Formula & Symmetry & Functional & Shortfall of the RPA's cohesive energy [eV per atom] \\
\hline
gamma-BaAlF5 & P21 & derived from diffusion Monte Carlo on cohesion (with LDA's fixed nodes) and from the RPA on formation and cohesion (on r2SCAN's orbitals) & 0.31 \\